With DFT (r2SCAN), we obtain for FeSc₂SiSn (C2/m, #12) an energy above hull of 54 meV/atom, a cohesive energy of 4.73 eV/atom, a states at Fermi level of 0.48 per eV per atom, an unenhanced Sommerfeld coefficient of 5.60 mJ/(mol K²), a density of 5.22 g/cm³ and a formation energy with spin-orbit coupling of -0.603 eV/atom.

Calculations on CaRhSb (Pnma) with DFT (r2SCAN) yield an energy above hull of 14 meV/atom, a cohesive energy of 4.25 eV/atom, a states at Fermi level of 0.57 per eV per atom, an unenhanced Sommerfeld coefficient of 4.02 mJ/(mol K²), a density of 6.75 g/cm³ and a formation energy with spin-orbit coupling of -0.894 eV/atom.

With DFT (r2SCAN), we obtain for SrAu4Al4 (I4/m) an energy above hull of 17 meV/atom, a cohesive energy of 3.93 eV/atom, a states at Fermi level of 0.19 per eV per atom, an unenhanced Sommerfeld coefficient of 4.14 mJ/(mol K²), a density of 8.77 g/cm³ and a formation energy with spin-orbit coupling of -0.639 eV/atom.

Calculations on AlSSe₂Y₄ (P2/m, #10) with DFT (r2SCAN) yield an energy above hull of 65 meV/atom, a cohesive energy of 5.17 eV/atom, a states at Fermi level of 0.36 per eV per atom, an unenhanced Sommerfeld coefficient of 6.72 mJ/(mol K²) and a density of 4.91 g/cm³.

Calculations on Hf4SiC2Sb (P-6m2) with DFT (r2SCAN) yield an energy above hull of 92 meV/atom, a cohesive energy of 6.81 eV/atom, a states at Fermi level of 0.43 per eV per atom, an unenhanced Sommerfeld coefficient of 8.08 mJ/(mol K²), a density of 11.27 g/cm³ and a formation energy with spin-orbit coupling of -0.823 eV/atom.

With r²SCAN+rVV10, we obtain for Sr3SnN (Cmmm) an energy above hull of 14 meV/atom, a cohesive energy of 3.63 eV/atom, a states at Fermi level of 0.08 per eV per atom, an unenhanced Sommerfeld coefficient of 0.90 mJ/(mol K²), a density of 4.70 g/cm³ and a formation energy with spin-orbit coupling of -0.814 eV/atom.

Calculations on Ba₂Pd₁₇ (R3̄m, #166) with DFT (r2SCAN) yield an energy above hull of 23 meV/atom, a cohesive energy of 4.09 eV/atom, a states at Fermi level of 1.21 per eV per atom, an unenhanced Sommerfeld coefficient of 54.1 mJ/(mol K²) and a density of 10.32 g/cm³.

With DFT (r2SCAN), we obtain for SnTa₄ (C2/m, #12) an energy above hull of 127 meV/atom, a cohesive energy of 6.98 eV/atom, a states at Fermi level of 0.83 per eV per atom, an unenhanced Sommerfeld coefficient of 9.75 mJ/(mol K²), a density of 14.95 g/cm³ and a formation energy with spin-orbit coupling of 0.031 eV/atom.

Calculations on beta′-AgZn (Pm3̄m, #221) with DFT (r2SCAN) yield an energy above hull of 17 meV/atom, a cohesive energy of 2.20 eV/atom, a states at Fermi level of 0.23 per eV per atom, an unenhanced Sommerfeld coefficient of 1.10 mJ/(mol K²) and a density of 9.29 g/cm³.

Calculations on Ir₂Sn₄Y₃ (C2/m, #12) with DFT (r2SCAN) yield an energy above hull of 88 meV/atom, a cohesive energy of 5.14 eV/atom, a states at Fermi level of 0.41 per eV per atom, an unenhanced Sommerfeld coefficient of 8.64 mJ/(mol K²), a density of 8.81 g/cm³ and a formation energy with spin-orbit coupling of -0.725 eV/atom.

With DFT (r2SCAN), we obtain for MgZnAl4 (Cmc21) an energy above hull of 76 meV/atom, a cohesive energy of 2.89 eV/atom, a states at Fermi level of 0.35 per eV per atom, an unenhanced Sommerfeld coefficient of 4.92 mJ/(mol K²) and a density of 3.29 g/cm³.

With DFT (r2SCAN), we obtain for Ag₂Ba₈InPt (P2/m, #10) an energy above hull of 93 meV/atom, a cohesive energy of 2.82 eV/atom, a states at Fermi level of 0.95 per eV per atom, an unenhanced Sommerfeld coefficient of 26.9 mJ/(mol K²), a density of 4.34 g/cm³ and a formation energy with spin-orbit coupling of -0.295 eV/atom.

With DFT (r2SCAN), we obtain for Ca5Al3 (I4/mcm) an energy above hull of 33 meV/atom, a cohesive energy of 2.85 eV/atom, a states at Fermi level of 0.59 per eV per atom, an unenhanced Sommerfeld coefficient of 11.12 mJ/(mol K²) and a density of 1.87 g/cm³.

Calculations on Ru₂Zn₃ (P4₁32, #213) with DFT (r2SCAN) yield an energy above hull of 20 meV/atom, a cohesive energy of 3.52 eV/atom, a states at Fermi level of 0.39 per eV per atom, an unenhanced Sommerfeld coefficient of 4.65 mJ/(mol K²) and a density of 9.33 g/cm³.

With r²SCAN+rVV10, we obtain for Pt₂SnTe₃ (P3̄m1, #164) an energy above hull of 77 meV/atom, a cohesive energy of 4.30 eV/atom, a states at Fermi level of 0.40 per eV per atom, an unenhanced Sommerfeld coefficient of 5.70 mJ/(mol K²), a density of 10.04 g/cm³ and a formation energy with spin-orbit coupling of -0.400 eV/atom.

With DFT (r2SCAN), we obtain for Pt₂YZn₃ (Immm, #71) an energy above hull of 108 meV/atom, a cohesive energy of 4.01 eV/atom, a states at Fermi level of 0.33 per eV per atom, an unenhanced Sommerfeld coefficient of 4.68 mJ/(mol K²), a density of 10.53 g/cm³ and a formation energy with spin-orbit coupling of -0.675 eV/atom.

Calculations on AuCTa₂ (P6₃/mmc, #194) with DFT (r2SCAN) yield an energy above hull of 33 meV/atom, a cohesive energy of 7.23 eV/atom, a states at Fermi level of 0.48 per eV per atom, an unenhanced Sommerfeld coefficient of 4.48 mJ/(mol K²), a density of 16.1 g/cm³ and a formation energy with spin-orbit coupling of -0.508 eV/atom.

Calculations on HfVCu2Ge4 (P4mm) with DFT (r2SCAN) yield an energy above hull of 51 meV/atom, a cohesive energy of 4.54 eV/atom, a states at Fermi level of 0.21 per eV per atom, an unenhanced Sommerfeld coefficient of 3.92 mJ/(mol K²), a density of 8.93 g/cm³ and a formation energy with spin-orbit coupling of -0.245 eV/atom.

With r²SCAN+rVV10, we obtain for Br₂ClRbTl (I4/mcm, #140) an energy above hull of 67 meV/atom, a cohesive energy of 2.80 eV/atom, a states at Fermi level of 0.21 per eV per atom, an unenhanced Sommerfeld coefficient of 2.55 mJ/(mol K²), a density of 4.62 g/cm³ and a formation energy with spin-orbit coupling of -1.286 eV/atom.

With r²SCAN+rVV10, we obtain for C₂₈H₁₈Eu₂N₄O₁₆S₂ (P1̄, #2) an energy above hull of 177 meV/atom, a cohesive energy of 5.41 eV/atom, a states at Fermi level of 0.13 per eV per atom, an unenhanced Sommerfeld coefficient of 22.4 mJ/(mol K²) and a density of 2.46 g/cm³.

With DFT (r2SCAN), we obtain for C₈Cs (P6/mmm, #191) an energy above hull of 0.0 meV/atom, a cohesive energy of 6.92 eV/atom, a states at Fermi level of 0.21 per eV per atom, an unenhanced Sommerfeld coefficient of 4.50 mJ/(mol K²) and a density of 2.96 g/cm³. As measured, C8Cs (phase not stated) has a Sommerfeld coefficient of 5.67 mJ/(mol K²) (low-temperature specific heat).

With DFT (r2SCAN), we obtain for Mg2Rh5AlB2 (P4/mbm) an energy above hull of 0.0 meV/atom, a cohesive energy of 5.42 eV/atom, a states at Fermi level of 0.25 per eV per atom, an unenhanced Sommerfeld coefficient of 5.9 mJ/(mol K²) and a density of 8.04 g/cm³.

Calculations on Cu₇Pt₅ (P2, #3) with DFT (r2SCAN) yield an energy above hull of 22 meV/atom, a cohesive energy of 4.79 eV/atom, a states at Fermi level of 0.39 per eV per atom, an unenhanced Sommerfeld coefficient of 11.0 mJ/(mol K²), a density of 14.82 g/cm³ and a formation energy with spin-orbit coupling of -0.143 eV/atom.

Calculations on B₃CrMo (Cmcm, #63) with DFT (r2SCAN) yield an energy above hull of 63 meV/atom, a cohesive energy of 5.91 eV/atom, a states at Fermi level of 0.34 per eV per atom, an unenhanced Sommerfeld coefficient of 4.00 mJ/(mol K²) and a density of 6.90 g/cm³.

With DFT (r2SCAN), we obtain for B₆Ta₂Ti₃ (Cmmm, #65) an energy above hull of 11 meV/atom, a cohesive energy of 7.06 eV/atom, a states at Fermi level of 0.30 per eV per atom, an unenhanced Sommerfeld coefficient of 7.8 mJ/(mol K²), a density of 8.41 g/cm³ and a formation energy with spin-orbit coupling of -0.956 eV/atom.

Calculations on Al₂NbZr₂ (P4/mbm, #127) with DFT (r2SCAN) yield an energy above hull of 113 meV/atom, a cohesive energy of 5.35 eV/atom, a states at Fermi level of 0.79 per eV per atom, an unenhanced Sommerfeld coefficient of 9.30 mJ/(mol K²) and a density of 5.58 g/cm³.

Calculations on NiPt₆Sn (P4/mmm, #123) with DFT (r2SCAN) yield an energy above hull of 44 meV/atom, a cohesive energy of 5.45 eV/atom, a states at Fermi level of 0.86 per eV per atom, an unenhanced Sommerfeld coefficient of 16.32 mJ/(mol K²), a density of 18.16 g/cm³ and a formation energy with spin-orbit coupling of -0.176 eV/atom.

Calculations on FeTa₅ (C2/m, #12) with DFT (r2SCAN) yield an energy above hull of 55 meV/atom, a cohesive energy of 7.39 eV/atom, a states at Fermi level of 0.83 per eV per atom, an unenhanced Sommerfeld coefficient of 11.70 mJ/(mol K²), a density of 15.78 g/cm³ and a formation energy with spin-orbit coupling of 0.011 eV/atom.

With DFT (r2SCAN), we obtain for Al₁₂GaZn₆ (R3̄, #148) an energy above hull of 49 meV/atom, a cohesive energy of 2.83 eV/atom, a states at Fermi level of 0.33 per eV per atom, an unenhanced Sommerfeld coefficient of 14.8 mJ/(mol K²) and a density of 4.39 g/cm³.

Calculations on P₄Ru₆Y (P6̄m2, #187) with DFT (r2SCAN) yield an energy above hull of 5 meV/atom, a cohesive energy of 5.86 eV/atom, a states at Fermi level of 0.38 per eV per atom, an unenhanced Sommerfeld coefficient of 10.0 mJ/(mol K²) and a density of 8.88 g/cm³.

With DFT (r2SCAN), we obtain for Ca2Pt3In (R-3m) an energy above hull of 33 meV/atom, a cohesive energy of 4.89 eV/atom, a states at Fermi level of 0.41 per eV per atom, an unenhanced Sommerfeld coefficient of 5.82 mJ/(mol K²), a density of 10.84 g/cm³ and a formation energy with spin-orbit coupling of -0.923 eV/atom.

With DFT (r2SCAN), we obtain for Ag₈AlGa₂ (C2/m, #12) an energy above hull of 34 meV/atom, a cohesive energy of 2.93 eV/atom, a states at Fermi level of 0.27 per eV per atom, an unenhanced Sommerfeld coefficient of 7.0 mJ/(mol K²) and a density of 9.25 g/cm³.